PBEsol predicts that Ba2CoAuN (P4/mmm, tetragonal) has a volume of the conventional unit cell (5 atoms) of 112.2 Å³.
r2SCAN gives IrZn7 (Fm-3m, cubic) a volume of the conventional unit cell (32 atoms) of 441.9 Å³.
GFN1-xTB (tight binding) gives ordered In0.5Ga0.5N (Cm, monoclinic) a conventional cell volume of 238.8 Å³ and a number of atoms in the cell of 16.
r2SCAN predicts that Cs3Ag2I (C2/c, monoclinic) has a unit cell volume of 1363 Å³ and a number of atoms in the cell of 24.
r2SCAN predicts that ZrMnP (P-62m, hexagonal) has a volume of the conventional unit cell of 137.6 Å³ and a number of formula units Z of 3.
rVV10 predicts that GaAl3SeTe5 (Pm, monoclinic) has a cell volume of 301.1 Å³ and a number of formula units Z of 1.
PBEsol gives BaMgPd (P4/nmm, tetragonal) a unit cell volume of 161.6 Å³, a number of atoms in the cell of 6 and a volume per atom of 26.93 Å³.
r2SCAN predicts that LaCuO2 (C2/m, monoclinic) has a unit cell volume of 144.6 Å³, a number of atoms in the cell of 8 and a volume per atom of 18.08 Å³.